Q: What does r²SCAN+SOC give for W2TiHfSi4 in Pmmm, #47?
A: The unit cell volume is 119.6 Å³ and the number of formula units Z is 1.

Q: What does optB88-vdW give for MgO2 in Pa-3, #205?
A: The unit cell volume is 117.6 Å³ and the number of atoms in the cell is 12.

Task: estimate the r²SCAN+rVV10 result for VMn2NiO6 in R3, #146.
Answer: unit cell volume (hexagonal axes) 290.4 Å³ and number of atoms in the cell 30

Task: estimate the PET-MAD-S 1.6 (machine-learned potential) result for Al3Zr3C5 in P6_3/mmc, #194.
Answer: unit cell volume 269.4 Å³ and number of formula units Z 2

Task: estimate the HSE12s+SOC result for WNb4CN4 in P-6m2, #187.
Answer: unit cell volume 105.7 Å³ and number of formula units Z 1

Q: What does HSE06 give for BiInCs2I6 in Fm-3m, #225?
A: The unit cell volume is 2017 Å³, the number of formula units Z is 4 and the volume per atom is 50.43 Å³.

Q: What does r²SCAN+SOC give for Al4TaTi3 in C2/m, #12?
A: The unit cell volume (16 atoms) is 258.0 Å³.

Q: What does HSE06 give for TiNb2Sn in P42/mmc?
A: The unit cell volume (8 atoms) is 145.6 Å³.

Q: What does r2SCAN give for Rh5CsS8 in C2/m, #12?
A: The unit cell volume (Z = 2) is 535.9 Å³ and the volume per atom is 19.14 Å³.

Task: estimate the LDA result for InGaAlAs3 in Imm2.
Answer: unit cell volume 291.1 Å³ and number of atoms in the cell 12

Q: What does r2SCAN give for GaZnCu3 in Cmcm, #63?
A: The unit cell volume (20 atoms) is 258.2 Å³.

Q: What does PBE give for AlGa2ScO6 in R3, #146?
A: The unit cell volume (hexagonal axes) is 304.4 Å³ and the number of formula units Z is 3.

Q: What does PET-OMAD-S (machine-learned potential) give for B2 AlPt?
A: The unit cell volume (2 atoms) is 28.63 Å³ and the volume per atom is 14.32 Å³.

Q: What does PET-OMat-S (machine-learned potential) give for In3Au2Ag in P3m1, #156 (remark: doubtful: it relaxed to a cell whose proportions differ from the given one's by over 8%)?
A: The unit cell volume is 136.2 Å³ and the number of formula units Z is 1.

Q: What does r²SCAN+rVV10 give for AgRb2Br3 in Pnma, #62?
A: The unit cell volume is 811.7 Å³ and the number of atoms in the cell is 24.

Q: What does PBEsol give for Mn2YGe2 in I4/mmm, #139?
A: The unit cell volume (10 atoms) is 161.2 Å³.

Task: estimate the PET-OMat-S (machine-learned potential) result for CdIn in Fd-3m.
Answer: unit cell volume (16 atoms) 410.7 Å³ and volume per atom 25.67 Å³

Task: estimate the LDA result for InZnSiN3 in Cc, #9.
Answer: unit cell volume (Z = 4) 276.8 Å³ and volume per atom 11.53 Å³

Task: estimate the PBEsol result for Mo3Ti in P2_1/m, #11.
Answer: unit cell volume 122.1 Å³ and number of formula units Z 2

Q: What does r²SCAN+rVV10 give for PuAg2NaCl6 in R-3, #148?
A: The unit cell volume (hexagonal axes) is 771.6 Å³, the number of formula units Z is 3 and the volume per atom is 25.72 Å³.

Q: What does r2SCAN give for Cu2Ga5O2N in Cc?
A: The unit cell volume is 2206 Å³ and the number of atoms in the cell is 160.

Task: estimate the PBE result for MgLiF3 in Cmcm, #63.
Answer: unit cell volume 204.1 Å³ and number of atoms in the cell 20

Task: estimate the vdW-DF result for Al2Ru4NbTi in P4/mmm, #123.
Answer: unit cell volume 119.9 Å³ and number of formula units Z 1

Q: What does MACE-MPA-0 (machine-learned potential) give for NbBiO4 in Cmc2_1, #36?
A: The unit cell volume is 348.8 Å³ and the number of atoms in the cell is 24.

Q: What does PET-OMat-S (machine-learned potential) give for MnFePt6 in P4/mmm?
A: The unit cell volume is 120.2 Å³, the number of atoms in the cell is 8 and the volume per atom is 15.02 Å³.

Q: What does r²SCAN+rVV10 give for CoAl in P213?
A: The unit cell volume is 93.52 Å³ and the number of formula units Z is 4.

Q: What does PBEsol give for LiPdBa2 in R3m, #160?
A: The unit cell volume (hexagonal axes, 12 atoms) is 430.8 Å³.

Q: What does r²SCAN+rVV10 give for BiAg2IO6 in R3, #146?
A: The unit cell volume (hexagonal axes, 30 atoms) is 410.4 Å³.

Q: What does LDA give for V3TaGe2C2 in P3m1, #156?
A: The unit cell volume is 95.08 Å³ and the number of atoms in the cell is 8.

Q: What does r2SCAN give for CaTlSbCl6 in P312, #149?
A: The unit cell volume is 292.3 Å³ and the number of formula units Z is 1.

Q: What does SevenNet-l3i5 (machine-learned potential) give for TiTa2C3 in P-3m1, #164?
A: The unit cell volume is 65.67 Å³ and the number of formula units Z is 1.

Q: What does rev-vdW-DF2 give for W3NbS5Se3 in P3m1?
A: The unit cell volume is 230.8 Å³ and the number of atoms in the cell is 12.